compound & space group & theory & density of states at the Fermi level [per eV per atom] \\
\hline
Cu$_6$Pd$_{12}$Sn & R-3, #148 & r2SCAN & 0.54 \\
Ca$_{16}$Mg$_3$Sn$_{13}$ & Amm2, #38 & r2SCAN & 0.33 \\
CGe$_2$La$_6$ & P2$_1$/c, #14 & r2SCAN & 0.50 \\
Mn$_3$Ta & R-3m, #166 & r2SCAN & 0.86 \\
NiP$_6$Rh & C2/m, #12 & r2SCAN & 0.39 \\
NbPd5 & R32 & r2SCAN & 0.91 \\
Ga$_2$IrSc$_2$ & P4/mbm, #127 & r2SCAN & 0.48 \\
BaNiPtGe2 & I-4m2 & r2SCAN & 0.57 \\